DFT results

Calculations on orthorhombic LiZr2N3 (space group Cmcm) with derived from AMSET without the carriers' screening of phonons (r2SCAN's bands fitted to HSE06's, with spin-orbit coupling), and from the phonons' Boltzmann equation (r2SCAN) yield a maximum p-type thermoelectric figure of merit at 600 K (κ_L scaled from 300 K) of 0.096.